DFT results

DFT (r2SCAN) gives K2CoF5 (P4/mmm) a net magnetic moment of 0.0 μB/atom.
r2SCAN+rVV10 gives H₃BO₃ (P1̄, #2) a net magnetic moment of 0.0 μB/atom.
DFT-PBEsol predicts that RhHg₄ (Im3̄m, #229) has a net magnetic moment of 0.0 μB/atom.
DFT (r2SCAN) gives Sr₂Mn₃As₂O₂ (I4/mmm, #139) a net magnetic moment of 0.0 μB/atom.